Calculated properties

InLuO$_3$ (Ibca) by r²SCAN → unit cell volume (Z = 16) 1083 Å³
cubic Sr3AsBr3 (Pm-3m) by PBEsol → unit-cell volume (Z = 1) 235.8 Å³
Ge$_3$AsTe$_4$ (Imm2) by r²SCAN+rVV10 → unit cell volume 417.0 Å³, number of formula units Z 2, volume per atom 26.06 Å³
Mg$_5$Sc$_2$Y (I4/mmm) by r²SCAN → cell volume (Z = 2) 383.7 Å³
LiBC$_4$As$_4$ (P-43m) by HSE06 → cell volume (Z = 1) 309.8 Å³
C$_2$H$_9$N$_4$O$_4$P (Cc) by HSE06+D3 → volume of the unit cell (Z = 4) 716.6 Å³
SnPd$_3$ (Pmmn) by PET-OMAD-S (machine-learned potential) → unit cell volume (8 atoms) 125.4 Å³
Co2C (Pnnm) by PET-MAD-S 1.6 (machine-learned potential) → unit-cell volume 53.23 Å³, number of atoms in the cell 6
Cu3Bi2 (P-3m1) by PBEsol → cell volume V 105.9 Å³, number of atoms in the cell 5, volume per atom 21.19 Å³
Zr$_2$Hf$_2$S$_7$Se (P3m1) by r²SCAN+rVV10 → volume of the conventional unit cell 274.4 Å³, number of atoms in the cell 12
Ni$_4$PdCoFe$_2$ (Pmmm) by EAM (force field) → unit-cell volume 93.47 Å³, number of atoms in the cell 8
Ta2V3Re (R-3m) by PET-OMat-S (machine-learned potential) → unit cell volume (hexagonal axes) 278.3 Å³, number of formula units Z 3
TiTe$_2$ (R3m) by rVV10 → volume of the unit cell (hexagonal axes, 9 atoms) 256.1 Å³, volume per atom 28.46 Å³
Bi$_2$SrO$_4$ (C2/m) by r²SCAN+U → unit cell volume (28 atoms) 532.0 Å³
S (P2$_1$/c) by r²SCAN+D3(BJ) → unit cell volume (28 atoms) 681.1 Å³
PdMg$_3$La$_3$Ge$_2$ (P-62m) by r²SCAN → cell volume V 221.8 Å³, number of atoms in the cell 9
Mo$_8$Ta (I4/mmm) by EAM (force field) → volume of the conventional unit cell (18 atoms) 284.9 Å³, volume per atom 15.83 Å³
Pt$_5$Fe (Cmmm) by SOGGA → volume of the unit cell (12 atoms) 172.5 Å³, volume per atom 14.38 Å³
VNbTa$_4$C$_2$N$_4$ (P3m1) by PBE → unit cell volume 129.5 Å³, number of atoms in the cell 12
PtPoO$_4$ (P2$_1$/c) by r²SCAN+rVV10 → unit cell volume (24 atoms) 284.4 Å³
Sn$_8$AuPd (C222) by MACE-MPA-0 (machine-learned potential) → unit cell volume (Z = 2) 507.9 Å³
ordered PuBr$_{1.5}$Cl$_{0.5}$ (C2/m) by r²SCAN+U → volume of the conventional unit cell 814.1 Å³, number of atoms in the cell 24
RbICl$_2$ (P6$_3$/mmc) by r²SCAN → cell volume (8 atoms) 376.3 Å³
G-phase Ni$_{16}$V$_6$Si$_7$ by r²SCAN → unit cell volume (116 atoms) 1329 Å³, volume per atom 11.46 Å³